Crystal; Symmetry; Case; Theory; Conduction band minimum below the vacuum level [eV]
silver zinc aluminum telluride (AgZn2AlTe4); I-42m; (001)-oriented surface, terminated by half a plane of Zn over 2 Te, from the bulk band edges; r2SCAN+rVV10; 3.60